DFT results

At the r2SCAN+rVV10 level, amorphous La46Si35Ti19 oxide (remark: a learned potential made the glass; this method failed its lab check; its conductivities tend to be low) shows a Allen-Feldman thermal conductivity at 300 K of 0.667 W/(m K) and a thermal diffusivity at 300 K of 0.314 mm²/s.
According to r2SCAN+rVV10, amorphous silicon yttrium aluminum oxynitride (Si0.68Y0.2Al0.12O0.566N0.849) (remark: a learned potential made the glass; this method failed its lab check; its conductivities tend to be low) has a Allen-Feldman thermal conductivity at 300 K of 1.01 W/(m K) and a thermal diffusivity at 300 K of 0.484 mm²/s.
At the r2SCAN+rVV10 level, amorphous Te0.64Se0.19Ge0.17 (remark: a learned potential made the glass; this method failed its lab check; its conductivities tend to be low) shows a Allen-Feldman thermal conductivity at 300 K of 0.123 W/(m K) and a thermal diffusivity at 300 K of 0.107 mm²/s.
According to r2SCAN+rVV10, amorphous Ge0.41Se0.28S0.24Sb0.07 (remark: a learned potential made the glass; this method failed its lab check; its conductivities tend to be low) has a Allen-Feldman thermal conductivity at 300 K of 0.200 W/(m K) and a thermal diffusivity at 300 K of 0.136 mm²/s.
According to r2SCAN+rVV10, amorphous HfSiOx (Hf:Si = 70:30) (remark: a learned potential made the glass; this method failed its lab check; its conductivities tend to be low) has a Allen-Feldman thermal conductivity at 300 K of 0.688 W/(m K) and a thermal diffusivity at 300 K of 0.300 mm²/s.
At the r2SCAN+rVV10 level, amorphous indium zinc tin oxide (In0.78Zn0.13Sn0.09O1.48) (remark: a learned potential made the glass; this method failed its lab check; its conductivities tend to be low) shows a Allen-Feldman thermal conductivity at 300 K of 0.817 W/(m K) and a thermal diffusivity at 300 K of 0.324 mm²/s.
At the r2SCAN+rVV10 level, amorphous Zn0.67Ge0.28Al0.05Ox (remark: a learned potential made the glass; this method failed its lab check; its conductivities tend to be low) shows a Allen-Feldman thermal conductivity at 300 K of 0.727 W/(m K) and a thermal diffusivity at 300 K of 0.286 mm²/s.
According to r2SCAN+rVV10, amorphous Se0.85Ge0.1Ga0.05 (remark: a learned potential made the glass; this method failed its lab check; its conductivities tend to be low) has a Allen-Feldman thermal conductivity at 300 K of 0.133 W/(m K) and a thermal diffusivity at 300 K of 0.104 mm²/s.
At the r2SCAN+rVV10 level, amorphous Hf0.78Y0.15Zr0.07Ox (remark: a learned potential made the glass; this method failed its lab check; its conductivities tend to be low) shows a Allen-Feldman thermal conductivity at 300 K of 0.825 W/(m K) and a thermal diffusivity at 300 K of 0.336 mm²/s.
According to r2SCAN+rVV10, amorphous aluminum lanthanum oxynitride (Al0.54La0.46O1.39N0.073) (remark: a learned potential made the glass; this method failed its lab check; its conductivities tend to be low) has a Allen-Feldman thermal conductivity at 300 K of 0.764 W/(m K) and a thermal diffusivity at 300 K of 0.361 mm²/s.
According to r2SCAN+rVV10, amorphous Si64N36 at 2.818 g/cm³ (remark: a learned potential made the glass; this method failed its lab check; its conductivities tend to be low) has a Allen-Feldman thermal conductivity at 300 K of 1.00 W/(m K) and a thermal diffusivity at 300 K of 0.505 mm²/s.
According to r2SCAN+rVV10, amorphous Ta58Pb31Al11 oxide (remark: a learned potential made the glass; this method failed its lab check; its conductivities tend to be low) has a Allen-Feldman thermal conductivity at 300 K of 0.524 W/(m K) and a thermal diffusivity at 300 K of 0.253 mm²/s.
At the r2SCAN+rVV10 level, amorphous GeZrHfOx (Ge:Zr:Hf = 40:40:20) (remark: a learned potential made the glass; this method failed its lab check; its conductivities tend to be low) shows a Allen-Feldman thermal conductivity at 300 K of 0.816 W/(m K) and a thermal diffusivity at 300 K of 0.344 mm²/s.
At the r2SCAN+rVV10 level, amorphous Se0.41Ge0.38As0.21 (remark: a learned potential made the glass; this method failed its lab check; its conductivities tend to be low) shows a Allen-Feldman thermal conductivity at 300 K of 0.188 W/(m K) and a thermal diffusivity at 300 K of 0.127 mm²/s.
According to r2SCAN+rVV10, amorphous Zn0.52Ge0.28W0.2Ox (remark: a learned potential made the glass; this method failed its lab check; its conductivities tend to be low) has a Allen-Feldman thermal conductivity at 300 K of 0.620 W/(m K) and a thermal diffusivity at 300 K of 0.262 mm²/s.
At the r2SCAN+rVV10 level, amorphous Si44H35C21 at 1.864 g/cm³ (remark: a learned potential made the glass; the alloy has partly unmixed; this method failed its lab check; its conductivities tend to be low) shows a Allen-Feldman thermal conductivity at 300 K of 0.479 W/(m K) and a thermal diffusivity at 300 K of 0.288 mm²/s.